DFT results

Boltzmann equation in r²SCAN+rVV10 gives Tl2BaTe2 (space group P-3m1) (temperature: 300) an average lattice thermal conductivity at 300 K (r2SCAN+rVV10) of 0.90 W m⁻¹ K⁻¹, a smallest eigenvalue of the κ_L tensor at 300 K (r2SCAN-BTE) of 0.64 W m⁻¹ K⁻¹, a highest-to-lowest directional ratio of lattice thermal conductivity κ_l at 300 K obtained by solving the BTE with r2SCAN force constants of 1.65, an average phonon broadening relative to mode frequency at 300 K from the BTE with the r2SCAN functional of 2.40 % and a Wigner coherence term as a fraction of the total lattice thermal conductivity at 300 K (r2SCAN, Boltzmann transport) of 7.00 %.